Calculated properties

formula; space group; method; remark; result
As₂TeO₆; Aea2; GGA-PBEsol; -; cell volume (36 atoms) 479.3 Å³
Cs₂TeO₄; I4/mmm; SevenNet-0 (machine-learned potential); doubtful: it relaxed to a cell whose proportions differ from the given one's by over 8%; "cell volume 293.8 Å³; number of atoms in the cell 14; volume per atom 20.99 Å³"